Simulation summary

tetragonal thallium monoselenide [I4/mcm] by r²SCAN+rVV10 => net moment per formula unit 0.00 μB
triclinic Ag7MnGaSn3Te4Se8 [P1] by r²SCAN+rVV10 => magnetic moment per formula unit 0.00 μB
tetragonal Cu2HgTiTe4 [P-42m] by r²SCAN => magnetic moment 0.00 μB/formula unit
Ti3Co5 [Cmmm] by r²SCAN => net moment per formula unit 1.92 μB
ZnAlPSe [R3m] by r²SCAN+rVV10 => net magnetic moment 0.00 μB per formula unit
trigonal Cr2BiTe6 [P-31m] by HSEsol (remark: another spin order may be lower) => total spin moment 4.67 μB/formula unit
triclinic Ti4Sb2S11 [P-1] by r²SCAN+rVV10 => total spin moment 0.00 μB per formula unit
tetragonal NdFe2Si2 [I4/mmm] by TASK => net magnetic moment 8.03 μB/formula unit